Simulation summary

1. rhombohedral KCo2SbCl8 (R-3, No. 148): r²SCAN+U+rVV10 per-atom electron population of the occupied Sb(5p) states 1.9, per-atom electron population of the occupied Cl(3p) states 5.5, DOS-weighted average of E − E_VBM over occupied Cl 3p states -2.27 eV
2. MnCoAl2 (I4/mmm): r2SCAN meta-GGA per-atom electron population of the occupied Mn(3d) states 5.9, centre of gravity of the occupied Mn 3d states with respect to the Fermi energy -2.72 eV, per-atom electron population of the occupied Co(3d) states 8.0, centre of gravity of the occupied Co 3d states with respect to the Fermi energy -1.89 eV, per-atom electron population of the occupied Al(3p) states 2.4, centre of gravity of the occupied Al 3p states with respect to the Fermi energy -4.11 eV
3. orthorhombic K2CuBr2Cl2 (Fmmm, No. 69): r²SCAN+U+rVV10 per-atom electron population of the occupied K(3p) states 6.0, DOS-weighted average of E − E_VBM over occupied K 3p states -12.07 eV, per-atom electron population of the occupied Cu(3d) states 9.4, DOS-weighted average of E − E_VBM over occupied Cu 3d states -3.51 eV, per-atom electron population of the occupied Br(4p) states 5.6, DOS-weighted average of E − E_VBM over occupied Br 4p states -1.37 eV
4. Ag6Se2S (C2/c): r2SCAN meta-GGA per-atom electron population of the occupied Ag(4d) states 9.8, DOS-weighted average of E − E_VBM over occupied Ag 4d states -4.07 eV, per-atom electron population of the occupied Se(4p) states 4.8, DOS-weighted average of E − E_VBM over occupied Se 4p states -3.07 eV, per-atom electron population of the occupied S(3p) states 4.9, DOS-weighted average of E − E_VBM over occupied S 3p states -3.21 eV
5. triclinic C17H18FeO (P1, No. 1): r²SCAN+rVV10 per-atom electron population of the occupied Fe(3d) states 6.7, DOS-weighted average of E − E_VBM over occupied Fe 3d states -0.61 eV, per-atom electron population of the occupied H(1s) states 0.7, DOS-weighted average of E − E_VBM over occupied H 1s states -6.55 eV, per-atom electron population of the occupied C(2p) states 2.8, DOS-weighted average of E − E_VBM over occupied C 2p states -5.43 eV
6. Cu9Ga2Al (P4/mmm): r2SCAN meta-GGA per-atom electron population of the occupied Al(3p) states 2.7, centre of gravity of the occupied Al 3p states with respect to the Fermi energy -4.17 eV
7. orthorhombic ScPd2Zn10 (Fmmm, No. 69): r2SCAN meta-GGA per-atom electron population of the occupied Sc(3d) states 2.1, centre of gravity of the occupied Sc 3d states with respect to the Fermi energy -1.59 eV, per-atom electron population of the occupied Pd(4d) states 9.5, centre of gravity of the occupied Pd 4d states with respect to the Fermi energy -3.44 eV, per-atom electron population of the occupied Zn(3d) states 10, centre of gravity of the occupied Zn 3d states with respect to the Fermi energy -7.59 eV
8. tetragonal VRu5Ga4 (P4/mmm, No. 123): r2SCAN meta-GGA per-atom electron population of the occupied V(3d) states 3.7, centre of gravity of the occupied V 3d states with respect to the Fermi energy -2.98 eV, per-atom electron population of the occupied Ru(4d) states 7.4, centre of gravity of the occupied Ru 4d states with respect to the Fermi energy -2.41 eV, per-atom electron population of the occupied Ga(4s) states 1.0, centre of gravity of the occupied Ga 4s states with respect to the Fermi energy -7.56 eV
9. orthorhombic AgInGaSn (Pmm2, No. 25): r2SCAN meta-GGA per-atom electron population of the occupied Ag(4d) states 9.7, centre of gravity of the occupied Ag 4d states with respect to the Fermi energy -5.37 eV, per-atom electron population of the occupied In(5s) states 1.3, centre of gravity of the occupied In 5s states with respect to the Fermi energy -5.32 eV, per-atom electron population of the occupied In(5p) states 2.0, centre of gravity of the occupied In 5p states with respect to the Fermi energy -3.63 eV
10. pyrochlore Yb2V2O7: r²SCAN+U per-atom electron population of the occupied O(2p) states 4.9, centre of gravity of the occupied O 2p states with respect to the Fermi energy -3.70 eV
11. rhombohedral Tl2Co3AcF12 (R-3, No. 148): r²SCAN+U per-atom electron population of the occupied Tl(6s) states 1.8, centre of gravity of the occupied Tl 6s states with respect to the Fermi energy -2.41 eV, per-atom electron population of the occupied Tl(6p) states 0.4, centre of gravity of the occupied Tl 6p states with respect to the Fermi energy -3.56 eV, per-atom electron population of the occupied Co(3d) states 6.9, centre of gravity of the occupied Co 3d states with respect to the Fermi energy -3.52 eV
12. cubic K2AgPdF6 (Fm-3m, No. 225): r2SCAN meta-GGA per-atom electron population of the occupied K(3p) states 6.0, centre of gravity of the occupied K 3p states with respect to the Fermi energy -13.17 eV, per-atom electron population of the occupied Ag(4d) states 9.6, centre of gravity of the occupied Ag 4d states with respect to the Fermi energy -2.49 eV, per-atom electron population of the occupied Pd(4d) states 8.1, centre of gravity of the occupied Pd 4d states with respect to the Fermi energy -3.10 eV
13. orthorhombic Mg2HfIr3 (Cmmm, No. 65): r2SCAN meta-GGA per-atom electron population of the occupied Hf(5d) states 3.1, centre of gravity of the occupied Hf 5d states with respect to the Fermi energy -3.21 eV, per-atom electron population of the occupied Ir(5d) states 8.3, centre of gravity of the occupied Ir 5d states with respect to the Fermi energy -2.56 eV
14. cubic VMnIrAl (F-43m, No. 216): r2SCAN meta-GGA per-atom electron population of the occupied V(3d) states 3.8, centre of gravity of the occupied V 3d states with respect to the Fermi energy -2.79 eV, per-atom electron population of the occupied Mn(3d) states 6.1, centre of gravity of the occupied Mn 3d states with respect to the Fermi energy -1.43 eV, per-atom electron population of the occupied Ir(5d) states 8.0, centre of gravity of the occupied Ir 5d states with respect to the Fermi energy -4.07 eV
15. C8H9NO5S (P-1): r²SCAN+rVV10 per-atom electron population of the occupied N(2p) states 3.6, DOS-weighted average of E − E_VBM over occupied N 2p states -4.75 eV, per-atom electron population of the occupied S(3p) states 3.8, DOS-weighted average of E − E_VBM over occupied S 3p states -2.55 eV
16. Sr3Pt2Al2 (Pbcm): r2SCAN meta-GGA per-atom electron population of the occupied Pt(5d) states 9.3, centre of gravity of the occupied Pt 5d states with respect to the Fermi energy -3.28 eV, per-atom electron population of the occupied Al(3p) states 2.7, centre of gravity of the occupied Al 3p states with respect to the Fermi energy -2.01 eV
17. tetragonal Sc2AuSn (I4/mmm, No. 139): r2SCAN meta-GGA per-atom electron population of the occupied Sc(3d) states 1.9, centre of gravity of the occupied Sc 3d states with respect to the Fermi energy -1.81 eV, per-atom electron population of the occupied Au(5d) states 9.6, centre of gravity of the occupied Au 5d states with respect to the Fermi energy -4.96 eV, per-atom electron population of the occupied Sn(5s) states 1.4, centre of gravity of the occupied Sn 5s states with respect to the Fermi energy -7.90 eV
18. orthorhombic NbO(PO4) (Pnma): r2SCAN meta-GGA per-atom electron population of the occupied Nb(4d) states 2.5, DOS-weighted average of E − E_VBM over occupied Nb 4d states -4.18 eV, per-atom electron population of the occupied P(3p) states 1.0, DOS-weighted average of E − E_VBM over occupied P 3p states -5.35 eV, per-atom electron population of the occupied O(2p) states 4.9, DOS-weighted average of E − E_VBM over occupied O 2p states -2.89 eV
19. monoclinic Ti4Ta2Au3C3 (C2/c, No. 15): r2SCAN meta-GGA per-atom electron population of the occupied Ti(3d) states 2.8, centre of gravity of the occupied Ti 3d states with respect to the Fermi energy -2.42 eV, per-atom electron population of the occupied Ta(5d) states 3.9, centre of gravity of the occupied Ta 5d states with respect to the Fermi energy -3.21 eV, per-atom electron population of the occupied Au(5d) states 9.6, centre of gravity of the occupied Au 5d states with respect to the Fermi energy -4.76 eV
20. tetragonal Ti2RuCu (P4/mmm, No. 123): r2SCAN meta-GGA per-atom electron population of the occupied Ti(3d) states 2.9, centre of gravity of the occupied Ti 3d states with respect to the Fermi energy -2.23 eV, per-atom electron population of the occupied Ru(4d) states 7.4, centre of gravity of the occupied Ru 4d states with respect to the Fermi energy -3.09 eV, per-atom electron population of the occupied Cu(3d) states 9.6, centre of gravity of the occupied Cu 3d states with respect to the Fermi energy -3.55 eV
21. monoclinic Ba5Sr2Ca5 (C2/m, No. 12): r2SCAN meta-GGA per-atom electron population of the occupied Ba(5p) states 6.0, centre of gravity of the occupied Ba 5p states with respect to the Fermi energy -14.60 eV
22. monoclinic Sr3Ir2Zn4 (C2/m, No. 12): r2SCAN meta-GGA per-atom electron population of the occupied Ir(5d) states 8.8, centre of gravity of the occupied Ir 5d states with respect to the Fermi energy -1.94 eV, per-atom electron population of the occupied Zn(3d) states 10, centre of gravity of the occupied Zn 3d states with respect to the Fermi energy -7.31 eV
23. monoclinic TlPm(SO4)2 (C2/m, No. 12): r2SCAN meta-GGA per-atom electron population of the occupied S(3p) states 1.2, DOS-weighted average of E − E_VBM over occupied S 3p states -5.94 eV, per-atom electron population of the occupied O(2p) states 4.8, DOS-weighted average of E − E_VBM over occupied O 2p states -2.62 eV
24. NdNiP (P63/mmc): r2SCAN meta-GGA per-atom electron population of the occupied Nd(5d) states 2.2, centre of gravity of the occupied Nd 5d states with respect to the Fermi energy -2.77 eV, per-atom electron population of the occupied Ni(3d) states 8.9, centre of gravity of the occupied Ni 3d states with respect to the Fermi energy -1.92 eV, per-atom electron population of the occupied P(3p) states 3.9, centre of gravity of the occupied P 3p states with respect to the Fermi energy -3.66 eV